In5GaP4As2 in P3m1, As_i⁰, 36 atoms per supercell, pure elements as reference | DFT-PBEsol | formation enthalpy: 2.0 eV
Na5Ca7Co4N12 in C2, V_N⁰, nitrogen-rich environment | DFT-r2SCAN | formation enthalpy: 0.6 eV
LiSrCrF6 in P312, neutral H interstitial, 27-atom cell, from the pure elements | DFT-HSE06 (remark: doubtful: it includes the strain energy of another functional's geometry) | formation enthalpy: 2.0 eV
Wadsley–Roth Nb9VO25, Vac_O⁰, oxygen-rich environment | DFT-r2SCAN | formation enthalpy: 3.4 eV